Calculated properties

formula  space group  case  method  remark  result
a-Se-Ge-Sb (18 at.% Ge and 17 at.% Sb, balance Se)  -  -  r2SCAN+rVV10  a learned potential made the glass  mass density 4.61 g/cm³
hexagonal WO3  P6/mmm  -  HSE06 + SOC  -  Seebeck coefficient α at 900 K without doping -714 μV/K
YRh₂B  Cmcm, no. 63  -  r²SCAN  -  average QTAIM atomic volume of Y 14.1 Å^3; average QTAIM atomic volume of Rh 19.3 Å^3; average QTAIM atomic volume of B 8.1 Å^3
LiMnSe2  Fd-3m  -  r²SCAN  -  K_0 52 GPa
SrPdO₃  Cmcm, no. 63  temp. 600 K  r²SCAN  -  third-order anharmonic force in classically sampled thermal configurations as a percent of the harmonic force 20; percentage contribution of four-phonon processes to the scattering of heat-carrying phonons 9; percentage of lattice thermal conductivity from wave-like tunnelling 3
FrKBr₂  R-3m, no. 166  -  GGA-PBEsol  -  wavenumber of the lowest-lying optical phonon at the Brillouin zone centre (negative if imaginary) 51.96 1/cm; one-third of the trace of the high-frequency dielectric tensor 2.734; zero-frequency electronic refractive index (directional average) 1.653; n_e − n_o 0.013
Cu₃Si₂  R-3m, no. 166  strained +2.25% in shear between [0001] and [1-100]  TM  -  electronic density of states near the Fermi level (within about 0.2 eV) 0.267 states/eV per atom
RbBa₂V₂F₁₁  I4/mmm, no. 139  -  r2SCAN+U  -  energy above hull (E_hull) 17 meV/atom; ρ 4.10 g/cm³
MgPt₆Al  P4/mmm, no. 123  -  r²SCAN  -  unit-cell edge length a 3.911 Å; c-axis lattice parameter 7.807 Å; ρ 16.99 g/cm³; mean nearest-neighbour (NN) spacing 2.741 Å
In₁₁S₁₆  P-4m2, no. 115  -  r²SCAN  -  C11 85.3 GPa; C12 30.2 GPa; C13 46.4 GPa; C33 64.5 GPa; C44 28.1 GPa; C66 10.3 GPa
HoMoB4  Pbam  -  r²SCAN  -  frequency of the strongest IR mode 184 1/cm; intensity of the strongest IR band 194 km/mol; total IR intensity 1242 km/mol; highest polar longitudinal optical phonon frequency 845 1/cm
Tl₃Ac₂PuSe₆  C2/m, no. 12  -  r2SCAN+rVV10  -  effective valence band density of states (300 K) 5e+20 cm⁻³; separation of the two highest valence bands in the VBM spin channel 0.00 eV; absolute VBM↑–VBM↓ separation 0.19 eV
YNiRh₂B  P4/mmm, no. 123  -  r²SCAN  -  occupation n_4d per Y atom 2.0; occupied Y 4d band center relative to the Fermi level -3.14 eV; occupation n_3d per Ni atom 8.9; occupied Ni 3d band center relative to the Fermi level -2.09 eV; occupation n_4d per Rh atom 8.3; occupied Rh 4d band center relative to the Fermi level -3.05 eV
ZrTi₄N  C2/c, no. 15  -  r²SCAN  -  ΔH_f -0.68 eV atom⁻¹
BaRhPd2Ga4  R-3m  (11-20) surface, 6.4 Å film  GGA-PBEsol  -  surface energy σ 1.02 J/m²
VCo₄Pt  P6/mmm, no. 191  -  r²SCAN  -  volume per atom 12.1 A^3/atom
Y2Pd2In  Cmmm  -  r²SCAN  -  reflectivity at 450 nm 42 %; reflectivity at 550 nm 48 %; reflectivity at 633 nm 56 %; reflectivity at 650 nm 57 %
Mg₃Al₂N₄  C2/c, no. 15  -  DD-r2SCANH  -  DD-r²SCANH direct–fundamental gap difference E_g,dir − E_g 0.00 eV
PbGe₃O₈  C2/m, no. 12  uniaxially strained by +1.6% along [010]  GGA-PBEsol  -  volume per atom 10.5 A^3/atom
SrPbSn₂O₆  I-42m, no. 121  biaxially strained by +3% in the (100) plane, cell otherwise fixed  r2SCANh  -  energy at which optical absorption first reaches 10 per micrometre 4.053 eV; reflectance (589 nm) 13.83 %; refractive index at 589 nm 2.184; Im(ñ) at 589 nm 0.000; refractive index at 193 nm 2.300; Im(ñ) at 193 nm 1.077
Zr₂GaAl₂  Fdd2, no. 43  -  r²SCAN  -  C44 80.1 GPa; C55 82.7 GPa; C66 63.1 GPa
MoNiP2  P63/mmc  -  r²SCAN  -  ρ 6.72 g/cm³; energy relative to competing phases -31 meV/atom; cohesion energy 4.89 eV atom⁻¹; N(E_F) 0.26 per eV per atom
V₂WMn  P4/mmm, no. 123  -  r²SCAN  -  Im ε_inter at ħω = 3 eV 23; Im ε_inter at ħω = 5 eV 14
Cd₂Zn₄S₃Se₃  P3m1, no. 156  biaxially strained by +1% in the (10-10) plane, cell otherwise fixed  Stillinger-Weber (force field)  -  wavenumber of the lowest-lying optical phonon at the Brillouin zone centre (negative if imaginary) 41.01 1/cm
Sc₄B₃Bi  P-6m2, no. 187  -  PET-OMat, harmonic, on a structure that the potential relaxed and DFT didn't  -  lowest Γ-point optical phonon frequency from a machine-learned potential (negative if imaginary) 26 1/cm; MLIP highest zone-center phonon frequency without the non-analytical correction 725 1/cm; MLIP-predicted frequency of the softest cell-doubling mode (negative for an unstable mode) 13 1/cm; most negative phonon frequency (MLIP, 0 if no imaginary modes) 0 1/cm; highest phonon frequency from a machine-learned interatomic potential 725 1/cm; MLIP-predicted mean phonon wavenumber 314 1/cm
Ba2N  R-3m  (10-11) surface, 13.4 Å film  LDA  -  electronic density of states near the Fermi level (within about 0.2 eV) 0.616 states/eV per atom
La₄VOSe₆  P6₃mc, no. 186  -  r²SCAN  -  rms vibrational amplitude of lanthanum in the c direction at 298 K 0.095 Å; rms thermal displacement of La atoms normal to the c axis at 298 K 0.121 Å; rms vibrational amplitude of vanadium in the c direction at 298 K 0.088 Å; rms thermal displacement of V atoms normal to the c axis at 298 K 0.091 Å; rms vibrational amplitude of oxygen in the c direction at 298 K 0.093 Å; rms thermal displacement of O atoms normal to the c axis at 298 K 0.092 Å
ZrTa14Nb  Cmmm  -  r²SCAN  -  mean Bader charge on zirconium atoms 0.94 e; mean Bader charge on tantalum atoms -0.07 e; mean Bader charge on niobium atoms 0.08 e
TiNbNi  Ima2, no. 46  -  r²SCAN  -  titanium electric field gradient (V_zz) 2.09 ×10²¹ V/m²; Ti quadrupolar asymmetry parameter η_Q 0.76; unsigned quadrupole coupling constant (QCC) of Ti 12.5 MHz; position of the highest-frequency peak in the titanium NQR spectrum 2.52 MHz; niobium electric field gradient (V_zz) -5.52 ×10²¹ V/m²; Nb quadrupolar asymmetry parameter η_Q 0.84
YHf₂Ta₄N₈  P2/m, no. 10  -  r²SCAN  -  volume per atom 12.0 A^3/atom
KLiZnCl4  P21/m  -  r2SCAN+rVV10  -  energy above hull (E_hull) 35 meV/atom; cohesion energy 3.22 eV atom⁻¹; ρ 2.51 g/cm³
LiTa₂H₆  C2/m, no. 12  -  r²SCAN  -  Im ε_inter at ħω = 3 eV 6.2; Im ε_inter at ħω = 5 eV 5.1